Computed values

With r2SCAN, we obtain for Zr4Co3Ru in Pmmm a ρλ along the worst axis of 14.2 ×10⁻¹⁶ Ω m² and a transport spin polarization of 15 %.

Calculations on tetragonal Al6LaPd in P4/mmm, tetragonal with r2SCAN yield a ρλ along the worst axis of 28.1 ×10⁻¹⁶ Ω m².